Computed values

Q: What does SevenNet-0 (machine-learned potential) give for TaSiC2 [R3m, No. 160]?
A: The G_Hill is 69.99 GPa, the E_Hill is 187.7 GPa, the C11 is 311.1 GPa, the C12 is 135.1 GPa, the C13 is 147.7 GPa and the C33 is 282.7 GPa.

Task: estimate the PET-OMAD-S+D3(BJ) (machine-learned potential) result for BiSF [P4/nmm, No. 129] (on the lattice of YSF).
Answer: G_Hill 61.77 GPa, E_Hill 165.7 GPa, C11 234.1 GPa, C12 152.4 GPa, C13 136.0 GPa and C33 252.1 GPa

Q: What does PET-MAD-S 1.6 (machine-learned potential) give for Cd2Zn4S2Te3Se [Cm, No. 8]?
A: The G_Hill is 22.74 GPa, the E_Hill is 59.52 GPa, the maximum zone-centre phonon frequency ω_max of the modelled cell is 296.9 1/cm, the alloy formation enthalpy from the P3m1 parent compounds CdZn2STe2 and CdZn2SSe2 is 4.748 meV atom⁻¹, the VRH Poisson's ratio is 0.309 and the aggregate compressional wave velocity V_P is 3.936 km s⁻¹.

Task: estimate the PET-OMat-S (machine-learned potential) result for Mo7WCr [Fmm2, No. 42].
Answer: G_Hill 112.0 GPa, E_Hill 292.2 GPa, maximum zone-centre phonon frequency ω_max of the modelled cell 265.0 1/cm, alloy formation enthalpy from the I4/mmm parent compounds Mo8Cr and W8Cr -2.963 meV atom⁻¹, VRH Poisson's ratio 0.305 and aggregate compressional wave velocity V_P 6.055 km s⁻¹

Q: What does SevenNet-l3i5 (machine-learned potential) give for LiLaTe2 [R-3m]?
A: The G_Hill is 7.81 GPa, the E_Hill is 21.47 GPa, the C11 is 49.13 GPa, the C12 is 23.71 GPa, the C13 is 18.48 GPa and the C33 is 40.79 GPa.

Q: What does PET-OMat-S (machine-learned potential) give for RhCoPt2 [R-3m]?
A: The G_Hill is 99.96 GPa, the E_Hill is 259.0 GPa, the C11 is 370.6 GPa, the C12 is 151.2 GPa, the C13 is 123.8 GPa and the C33 is 363.6 GPa.

Task: estimate the GGA-PBEsol result for Ga2Al4AsBi5 [P3m1] (on the lattice of Ga2Al4AsSb5).
Answer: G_Hill 22.54 GPa, E_Hill 60.54 GPa, C11 98.66 GPa, C12 51.99 GPa, C13 42.60 GPa and C33 106.0 GPa

Task: estimate the MACE-MPA-0 (machine-learned potential) result for V8Nb [I4/mmm, No. 139].
Answer: G_Hill 19.16 GPa, E_Hill 55.37 GPa, C11 253.8 GPa, C12 122.6 GPa, C13 126.8 GPa and C33 251.8 GPa

Q: What does PET-OMat-S (machine-learned potential) give for ZrIrCo [Imma, No. 74]?
A: The G_Hill is 92.32 GPa, the E_Hill is 240.8 GPa, the VRH Poisson's ratio is 0.304, the aggregate compressional wave velocity V_P is 5.159 km s⁻¹, the S-wave velocity of the polycrystalline material is 2.736 km s⁻¹ and the Debye temperature from elastic wave velocities is 366.2 K.

Q: What does PET-OMat-S (machine-learned potential) give for CaAuCuGe2 [I-4m2, No. 119]?
A: The G_Hill is 22.65 GPa, the E_Hill is 61.53 GPa, the C11 is 112.5 GPa, the C12 is 31.74 GPa, the C13 is 64.55 GPa and the C33 is 116.8 GPa.

Q: What does MACE-MPA-0 (machine-learned potential) give for Zr3Ta4C7 [R3m, No. 160]?
A: The G_Hill is 209.2 GPa, the E_Hill is 518.0 GPa, the C11 is 595.4 GPa, the C12 is 182.2 GPa, the C13 is 206.3 GPa and the C33 is 585.0 GPa.

Q: What does PET-OMAD-S (machine-learned potential) give for Ti2MoAl5 [I4/mmm, No. 139]?
A: The G_Hill is 39.21 GPa, the E_Hill is 106.8 GPa, the C11 is 138.2 GPa, the C12 is 133.2 GPa, the C13 is 110.1 GPa and the C33 is 176.4 GPa.